Simulation summary

formula	symmetry	functional	result
MnSnTeO6	P321	HSE	unit cell volume (27 atoms) 322.9 Å³
V$_3$NbCo$_4$	I4/mmm	PET-OMat-S (machine-learned potential)	volume of the conventional unit cell 198.1 Å³; number of atoms in the cell 16
Al$_6$Sr$_6$LiSbO$_{18}$	R$\bar{3}$	r²SCAN	volume of the unit cell (hexagonal axes) 1328 Å³; number of formula units Z 3
Ga$_2$In$_2$Ba$_3$Ge$_4$	P$\bar{3}$m1	r²SCAN	unit cell volume (11 atoms) 310.5 Å³
La2PdSi3	Pmm2	r²SCAN	conventional cell volume (6 atoms) 132.2 Å³
BaSiF6	R-3	HSE	volume of the unit cell (hexagonal axes) 359.4 Å³; number of atoms in the cell 24
Cu$_4$MgLi$_7$Si$_4$	P$\bar{4}$3m	r²SCAN	cell volume (16 atoms) 201.1 Å³
V$_8$AlN$_9$	R$\bar{3}$m	r²SCAN	volume of the conventional unit cell (hexagonal axes, 108 atoms) 912.6 Å³